Simulation summary

DFT (PBE) gives orthorhombic BiCrS3 in Cmcm a mass per unit volume of 5.92 g/cm³, an E_hull (compound itself excluded from the hull) of 42 meV/atom and an atomisation energy per atom of 3.67 eV per atom.

In the lab, KBC4N4 (I41/a) shows a density of 1.479 g/cm³ (tetragonal, calculated from X-ray cell). r2SCAN meta-GGA gives KBC4N4 in I41/a a mass per unit volume of 1.47 g/cm³, an E_hull (compound itself excluded from the hull) of 403 meV/atom and an atomisation energy per atom of 5.69 eV per atom.

r2SCAN meta-GGA gives cubic PuPt4Ge12 in Im-3 a mass per unit volume of 9.78 g/cm³, an E_hull (compound itself excluded from the hull) of 22 meV/atom, an atomisation energy per atom of 4.62 eV per atom and an electronic density of states at the Fermi level N(EF) of 0.56 per eV per atom.

r2SCAN meta-GGA predicts that rhombohedral CaZnNF in R-3m has a mass per unit volume of 4.52 g/cm³, an E_hull (compound itself excluded from the hull) of 52 meV/atom and an atomisation energy per atom of 4.19 eV per atom.

DFT (PBE) predicts that tetragonal BaRh4O8 in I4/m has a mass per unit volume of 7.24 g/cm³, an atomisation energy per atom of 4.94 eV per atom and an electronic density of states at the Fermi level N(EF) of 0.55 per eV per atom.

r2SCAN meta-GGA predicts that SrAl2Si2 in P-3m1 has a mass per unit volume of 2.91 g/cm³, an E_hull (compound itself excluded from the hull) of -63 meV/atom, an atomisation energy per atom of 4.02 eV per atom and an electronic density of states at the Fermi level N(EF) of 0.08 per eV per atom.

r2SCAN meta-GGA predicts that orthorhombic TiRhP in Pnma (no spin) has a mass per unit volume of 7.36 g/cm³, an atomisation energy per atom of 5.75 eV per atom and an electronic density of states at the Fermi level N(EF) of 0.138 per eV per atom.

DFT (PBEsol) gives monoclinic ordered CuFeTe0.5Se0.5S in C2 a mass per unit volume of 5.52 g/cm³ and an electronic density of states at the Fermi level N(EF) of 0.33 per eV per atom.